Calculated properties

## Mg5IrAu (P4/mmm, tetragonal)
DFT (r2SCAN) results
colour CIELAB (L*): 83
colour CIELAB (a*): 3
colour CIELAB (b*): 5
colour CIELAB (C*): 6

## cuprous nitride (Pm-3m, cubic), single point on the r2SCAN geometry
hybrid DFT (HSE06) results
calculated band gap: 0.85 eV
experiment: band gap 1.75 eV

## Sc4GeSiN (Cmcm, orthorhombic)
DFT (r2SCAN) results
electrons per atom (filled shells, Si 3p): 3.5
band centre from the Fermi level (filled shells, Si 3p): -2.44 eV
electrons per atom (filled shells, N 2p): 4.2
band centre from the Fermi level (filled shells, N 2p): -4.68 eV

## L10 MnPd (P4/mmm), at 600 K
DFT (r2SCAN) results
median free path (heat carriers): 6.6 nm
median speed (heat carriers): 2.3 km/s
median lifetime (heat carriers): 3.1 ps

## C12H8Cl2CoN4S2 (P-1, triclinic)
r²SCAN+rVV10 results
energy above hull: 341 meV/atom
cohesive energy: 4.98 eV/atom
density: 1.85 g/cm³

## Au3In2Sn2 (C2/m, monoclinic)
DFT (r2SCAN) results
elastic constant (C46): -7.2 GPa

## HfN (P63/mmc)
DFT (r2SCAN) results
width of the clear window above the lowest plasmon: 0.00 eV
width of the hyperbolic range of photon energy: 0.00 eV
chroma C*: 10
lightness L*: 92
redness a*: -2
yellowness b*: 10

## single-layer MoS2 in contact with Ru(0001)
r²SCAN+rVV10 results
unrelaxed work of separation: 1.75 J/m²
spacing: 2.26 Å
work function of the contact: 5.07 eV
change of vacuum level on adding the sheet: -0.248 eV

## amorphous aluminum barium strontium oxynitride (Ba/(Al+Ba+Sr) = 0.12, Sr/(Al+Ba+Sr) = 0.12, N/(N+O) = 0.31)
r²SCAN with HSE06's shift results
remark: a learned potential made the glass
calculated Tauc gap: 4.115 eV
refractive index at 633 nm: 1.833

## Tl2ZrBr5F (I4mm, tetragonal)
r²SCAN+rVV10 results
volume: 30.1 Å³ per atom

## ordered VI0.5Br2.5 (P1, triclinic)
r²SCAN+U+rVV10 results
volume: 29.8 Å³ per atom

## TiAsTe (Immm, orthorhombic)
DFT (r2SCAN) results
states at Fermi level with spin-orbit coupling: 0.11 per eV per atom

## CaYS2 (P6_3/mmc, hexagonal)
DFT (r2SCAN) results
mean Bader charge (Ca): 1.42 e
mean Bader charge (Y): 1.82 e
mean Bader charge (S): -1.62 e

## La3Pd4Ga4 (Immm, orthorhombic)
DFT (r2SCAN) results
states at the Fermi level: 0.49 per eV per atom

## delta-germanium(IV) sulfide (I4_1/acd, tetragonal), Al_{Ge}
hybrid DFT (HSE06) results
remark: further charges may be stable
transition level above valence band (+1/0): 0.12 eV
transition level below conduction band (+1/0): 3.24 eV
transition level above valence band (0/-1): 0.74 eV
transition level below conduction band (0/-1): 2.61 eV

## ZrTiFe2 (P4/mmm)
DFT (r2SCAN) results
energy of formation: -0.08 eV per atom

## Sc2Ta4C3P3 (C2/c, monoclinic)
DFT (r2SCAN) results
nearest neighbours (Ta–C): 2.23 Å
nearest neighbours (Sc–C): 2.30 Å
nearest neighbours (Sc–P): 2.55 Å

## BaAs3 (P2_1/c, monoclinic)
r²SCAN+rVV10 results
distance to the next valence band: 0.00 eV

## MoOF (Pmn2_1, orthorhombic)
r²SCAN+U results
calculated least direct gap: 2.97 eV

## LiNbO2 (P63/mmc), electrons
HSE06 with spin–orbit coupling results
highest power factor over relaxation time (300 K): 19 ×10¹⁰ W/(m K² s)
highest power factor over relaxation time (600 K): 44 ×10¹⁰ W/(m K² s)
highest power factor over relaxation time (900 K): 66 ×10¹⁰ W/(m K² s)

## AgInTe2 (P-4m2), holes
r²SCAN with spin–orbit coupling results
remark: The undoped crystal's own electrons and holes change the coefficient by 10 μV/K or more up to 10¹⁸ per cm³ at 300 K, up to 10¹⁹ at 600 K and up to 10²⁰ at 900 K, and the second set's often at heavier doping and lower temperature too. Those values, of which some even have their sign reversed, hang on the gap, and on giving electrons and holes the same relaxation time. r2SCAN usually makes a gap too narrow. HSE06 gives these bands a gap of 0.45 eV
highest power factor over relaxation time (300 K): 5.1 ×10¹⁰ W/(m K² s)
highest power factor over relaxation time (600 K): 21 ×10¹⁰ W/(m K² s)
highest power factor over relaxation time (900 K): 44 ×10¹⁰ W/(m K² s)

## PrAs (Fm-3m), (110) surface, ending in half a plane of PrAs over PrAs
r²SCAN+rVV10 results
work function: 3.86 eV

## NdAgSn (P63mc), 119Sn Mössbauer spectrum
DFT (r2SCAN) results
isomer shift against CaSnO3 or SnO2 (Sn): 1.78 mm/s
quadrupole splitting (Sn): -0.49 mm/s
field gradient Vzz (Sn): 5.90 ×10²¹ V/m²
field gradient's asymmetry (Sn): 0.00

## CaPtCuGa2 (P4/nmm)
DFT (r2SCAN) results
nearest neighbours (Cu–Ga): 2.43 Å
nearest neighbours (Pt–Ga): 2.47 Å
nearest neighbours (Ca–Cu): 3.23 Å